DFT results

ordered GaP0.5As0.25Sb0.25 (No. 156) was studied in AM05, where its conventional cell volume equals 182.6 Å³ and its number of atoms in the cell equals 8. Within rev-vdW-DF2, Zn3GaAlSe6 (R3m) is found to have a conventional cell volume (hexagonal axes, 33 atoms) of 761.8 Å³.